First-principles data

Heusler ScPd<sub>2</sub>In, wavelength: 800, thickness: 10; PBEsol, for the best-conducting or the mean polarisation (remark: above a zero of ε1 at 2.01 eV that is too damped to count); energy of the lowest plasmon for the best-conducting or the mean polarisation 11.90 eV
LaFeBC (#129); r2SCAN; states at the Fermi level per eV per atom of its element (La 5d) 0.30; states at the Fermi level per eV per atom of its element (La 4f) 0.040; states at the Fermi level per eV per atom of its element (Fe 3d) 0.52; states at the Fermi level per eV per atom of its element (B 2p) 0.13; states at the Fermi level per eV per atom of its element (C 2p) 0.15
Ca<sub>2</sub>SnO<sub>4</sub> (dicalcium stannate) (#55), temperature: 300; HSE06; lattice thermal conductivity along c at 300 K by the Boltzmann equation in HSE06 15.88 W/(m K)
Eu<sub>5</sub>Pt<sub>4</sub> (#62); r2SCAN; mean Bader basin volume (Eu) 20.2 Å³; mean Bader basin volume (Pt) 31.7 Å³
m-zirconium(IV) oxide, Al<sub>Zr</sub>-Ca<sub>Zr</sub> associate; r2SCAN (remark: the host may rearrange around Al_Zr–Ca_Zr(0); the host may rearrange around Al_Zr–Ca_Zr(-1)); transition level above valence band (0/-1) 0.10 eV
CsYbBr<sub>3</sub> (#221); r²SCAN + spin-orbit coupling (remark: The undoped crystal's own electrons and holes change the coefficient by 10 μV/K or more up to 10¹⁸ per cm³ at 300 K, up to 10²⁰ at 600 K and up to 10²¹ at 900 K, and the second set's often at heavier doping and lower temperature too. Those values, of which some even have their sign reversed, hang on the gap, and on giving electrons and holes the same relaxation time. r2SCAN usually makes a gap too narrow. HSE06 gives these bands a gap of 2.36 eV; The holes are so heavy that they may hop rather than move in bands, which the calculation assumes); undoped conductivity over relaxation time (300 K) 0.0021 ×10¹⁸ per Ω m s; undoped conductivity over relaxation time (600 K) 0.40 ×10¹⁸ per Ω m s; undoped conductivity over relaxation time (900 K) 2.4 ×10¹⁸ per Ω m s
CrMnAl<sub>2</sub> (#99), (110)-oriented surface, 6.1 Å thin film; HSE06; density of states within about 0.2 eV of the Fermi level 0.254 states/eV per atom
Cu<sub>2</sub>ZnSiSe<sub>2</sub>S<sub>2</sub> (#5), bands: hse06, direction: fastest, kelvin: 300, field: 100, length: 50; ensemble Monte Carlo (on r²SCAN's valleys corrected by HSE06); maximum drift velocity of electrons 1.55 10⁷ cm/s; field at which electrons reach 90% of their maximum velocity 27 kV/cm; field at the electrons' peak velocity 38 kV/cm; fall of the electrons' velocity between the field of its maximum and twice that field 26 %; drift velocity of electrons at 100 kV/cm 0.99 10⁷ cm/s; mean energy of electrons at 100 kV/cm 0.487 eV
CsNdZnTe<sub>3</sub> (#63); r²SCAN+rVV10 (remark: 4f levels left out); energy above hull 0.0 meV/atom; density 5.42 g/cm³; formation energy with spin-orbit coupling -1.297 eV/atom; vs experiment: density 5.45 g/cm³ (orthorhombic, 153 K, calculated from X-ray cell)
La<sub>12</sub>Co<sub>6</sub>Zn (#204); r2SCAN; nearest neighbours (Co–Co) 2.27 Å; nearest neighbours (La–Co) 2.78 Å; nearest neighbours (La–Zn) 3.69 Å
La<sub>3</sub>Si<sub>6</sub>N<sub>11</sub> (#100), free holes; HSE06 + spin-orbit coupling; Seebeck coefficient at 900 K (doping 1e+18 per cm³) 675 μV/K; Seebeck coefficient at 900 K (doping 1e+19 per cm³) 477 μV/K; Seebeck coefficient at 900 K (doping 1e+20 per cm³) 280 μV/K; Seebeck coefficient at 900 K (doping 1e+21 per cm³) 98 μV/K
HfTa<sub>3</sub>Mo<sub>4</sub> (#123); r2SCAN; nearest neighbours (Ta–Mo) 2.79 Å; nearest neighbours (Hf–Mo) 2.82 Å